r²SCAN+rVV10 run on LiBa₂AlS₄ (space group No. 11) finished: avg. Bader charge (Li) = 0.88 e, avg. Bader charge (Ba) = 1.50 e, avg. Bader charge (Al) = 2.35 e, avg. Bader charge (S) = -1.56 e
DFT (r2SCAN) run on Cs₂AuF₆ (space group No. 12) finished: avg. Bader charge (Cs) = 0.94 e, avg. Bader charge (Au) = 1.86 e, avg. Bader charge (F) = -0.62 e
DFT (r2SCAN) run on Ba₂FeIr₃O₁₂ (space group No. 166) finished: avg. Bader charge (Ba) = 1.70 e, avg. Bader charge (Fe) = 1.97 e, avg. Bader charge (Ir) = 2.13 e, avg. Bader charge (O) = -0.98 e
r²SCAN+rVV10 run on Rb₂BeAsH (space group No. 11) finished: avg. Bader charge (Rb) = 0.74 e, avg. Bader charge (Be) = 1.54 e, avg. Bader charge (As) = -2.17 e, avg. Bader charge (H) = -0.86 e
DFT (r2SCAN) run on KYbP₂O₇ (space group No. 14) finished: avg. Bader charge (K) = 0.91 e, avg. Bader charge (Yb) = 2.29 e, avg. Bader charge (P) = 3.88 e, avg. Bader charge (O) = -1.57 e
DFT (r2SCAN) run on TiGeSi (space group Fdd2) finished: avg. Bader charge (Ti) = 1.27 e, avg. Bader charge (Ge) = -0.67 e, avg. Bader charge (Si) = -0.59 e
DFT (r2SCAN) run on Y₂FeZn (space group No. 123) finished: avg. Bader charge (Y) = 1.41 e, avg. Bader charge (Fe) = -1.49 e, avg. Bader charge (Zn) = -1.33 e
DFT (r2SCAN) run on NiZr₂S₄ (space group No. 227) finished: avg. Bader charge (Ni) = 0.53 e, avg. Bader charge (Zr) = 2.05 e, avg. Bader charge (S) = -1.16 e
DFT (r2SCAN) run on Zr₆AuC₄ (space group No. 63) finished: avg. Bader charge (Zr) = 1.76 e, avg. Bader charge (Au) = -2.09 e, avg. Bader charge (C) = -2.12 e
DFT (r2SCAN) run on La2Cu3Ga2 (space group C2/m) finished: avg. Bader charge (La) = 1.44 e, avg. Bader charge (Cu) = -0.53 e, avg. Bader charge (Ga) = -0.65 e
r²SCAN+rVV10 run on HgAs₂ (space group No. 164) finished: avg. Bader charge (Hg) = 0.00 e, avg. Bader charge (As) = 0.00 e
r²SCAN+rVV10 run on Cs₃NpSe₄ (space group No. 65) finished: avg. Bader charge (Cs) = 0.77 e, avg. Bader charge (Np) = 1.90 e, avg. Bader charge (Se) = -1.06 e